Calculated properties

When hexagonal Zn5Dy in P6/mmm is calculated with r2SCAN, the cell volume V is 98.70 Å³, the number of formula units Z is 1 and the volume per atom is 16.45 Å³.
We ran r2SCAN+rVV10 on rhombohedral Y8AsTe4S3 in R-3m and found that its cell volume V (hexagonal axes, Z = 3) is 1212 Å³ and its volume per atom is 25.26 Å³.